Simulation summary

## Ba₂AlGeP (P2₁/m)
r²SCAN+rVV10 results
occupation n_5p per Ba atom: 6.0
centroid of the occupied Ba 5p PDOS (E_VBM = 0): -13.37 eV
occupation n_3p per Al atom: 2.1
occupation n_4s per Ge atom: 1.5
centroid of the occupied Ge 4s PDOS (E_VBM = 0): -7.62 eV
occupation n_4p per Ge atom: 3.7

## potassium strontium promethium chloride (KSrPmCl₆) (P-31c)
r²SCAN+rVV10 results
occupation n_3p per K atom: 6.0
centroid of the occupied K 3p PDOS (E_VBM = 0): -10.82 eV
occupation n_5d per Pm atom: 1.6
occupation n_3p per Cl atom: 5.6
centroid of the occupied Cl 3p PDOS (E_VBM = 0): -0.92 eV

## rubidium uranium niobium oxide (Rb₂U₃NbO₁₂) (C2/m)
r²SCAN+U results
occupation n_4p per Rb atom: 6.0
centroid of the occupied Rb 4p PDOS (E_VBM = 0): -10.47 eV
occupation n_6d per U atom: 1.6
centroid of the occupied U 6d PDOS (E_VBM = 0): -4.06 eV
occupation n_5f per U atom: 2.4
centroid of the occupied U 5f PDOS (E_VBM = 0): -2.48 eV

## C₃₀H₄₀N₂O₂S₄ (P-1)
r²SCAN+rVV10 results
occupation n_2p per C atom: 2.8
centroid of the occupied C 2p PDOS (E_VBM = 0): -5.74 eV
occupation n_1s per H atom: 0.7
centroid of the occupied H 1s PDOS (E_VBM = 0): -5.90 eV
occupation n_2p per O atom: 4.7
centroid of the occupied O 2p PDOS (E_VBM = 0): -4.21 eV

## Ti3GeO8 (C222)
r²SCAN results
occupation n_3d per Ti atom: 1.9
centroid of the occupied Ti 3d PDOS (E_VBM = 0): -3.20 eV
occupation n_4s per Ge atom: 0.6
centroid of the occupied Ge 4s PDOS (E_VBM = 0): -7.35 eV
occupation n_4p per Ge atom: 0.9
centroid of the occupied Ge 4p PDOS (E_VBM = 0): -4.53 eV

## Sc5In2Si2 (Cmce)
r²SCAN results
occupation n_3d per Sc atom: 1.9
centre of gravity of the occupied Sc 3d states with respect to the Fermi energy: -1.62 eV
occupation n_5s per In atom: 1.3
centre of gravity of the occupied In 5s states with respect to the Fermi energy: -5.66 eV
occupation n_5p per In atom: 2.5
centre of gravity of the occupied In 5p states with respect to the Fermi energy: -1.90 eV

## BaRh₂Ga₂ intermetallic (Fddd)
r²SCAN results
occupation n_5p per Ba atom: 5.9
centre of gravity of the occupied Ba 5p states with respect to the Fermi energy: -13.44 eV
occupation n_4d per Rh atom: 8.5
centre of gravity of the occupied Rh 4d states with respect to the Fermi energy: -2.26 eV
occupation n_4s per Ga atom: 1.3
centre of gravity of the occupied Ga 4s states with respect to the Fermi energy: -6.47 eV

## rubidium mercury zinc fluoride (Rb₂HgZnF₆) (Fm-3m)
r²SCAN results
occupation n_4p per Rb atom: 6.0
centroid of the occupied Rb 4p PDOS (E_VBM = 0): -8.46 eV
occupation n_5d per Hg atom: 9.9
centroid of the occupied Hg 5d PDOS (E_VBM = 0): -4.37 eV
occupation n_3d per Zn atom: 9.9
centroid of the occupied Zn 3d PDOS (E_VBM = 0): -3.45 eV

## lanthanum actinium iodide (LaAcI₅) (P2₁/m)
r²SCAN+rVV10 results
occupation n_5p per I atom: 5.2
centroid of the occupied I 5p PDOS (E_VBM = 0): -3.72 eV

## Sr₂MgTeO₆ (C2/m)
r²SCAN results
occupation n_5s per Te atom: 0.6
centroid of the occupied Te 5s PDOS (E_VBM = 0): -9.07 eV
occupation n_5p per Te atom: 1.2
centroid of the occupied Te 5p PDOS (E_VBM = 0): -5.19 eV
occupation n_2p per O atom: 5.2
centroid of the occupied O 2p PDOS (E_VBM = 0): -2.06 eV

## scandium sulfide (Sc₄S) (R-3m)
r²SCAN results
occupation n_3d per Sc atom: 1.9
centre of gravity of the occupied Sc 3d states with respect to the Fermi energy: -1.31 eV
occupation n_3p per S atom: 4.7
centre of gravity of the occupied S 3p states with respect to the Fermi energy: -5.40 eV

## Th2Tl (I4/mcm)
r²SCAN results
occupation n_6p per Tl atom: 2.0
centre of gravity of the occupied Tl 6p states with respect to the Fermi energy: -1.71 eV

## Ce2Ni3BeSi4 (P-4m2)
r²SCAN results
occupation n_3p per Si atom: 2.8
centre of gravity of the occupied Si 3p states with respect to the Fermi energy: -3.39 eV

## C₁₄H₁₉IN₂ (P-1)
r²SCAN+rVV10 results
occupation n_5p per I atom: 5.7
centroid of the occupied I 5p PDOS (E_VBM = 0): -0.12 eV

## lithium scandium nickel germanide (LiScNiGe) (F-43m)
r²SCAN results
occupation n_4p per Ge atom: 3.6
centroid of the occupied Ge 4p PDOS (E_VBM = 0): -3.07 eV

## SrPtZn intermetallic (P4/nmm)
r²SCAN results
occupation n_5d per Pt atom: 9.5
centre of gravity of the occupied Pt 5d states with respect to the Fermi energy: -2.94 eV
occupation n_3d per Zn atom: 10
centre of gravity of the occupied Zn 3d states with respect to the Fermi energy: -7.37 eV